Calculated properties

* yttrium platinum gallium silicide Y$_2$Pt$_4$Ga$_3$Si [P$\bar{4}$m2, no. 115]: DFT-r2SCAN cell volume V 179.7 Å³, number of formula units Z 1, volume per atom 17.97 Å³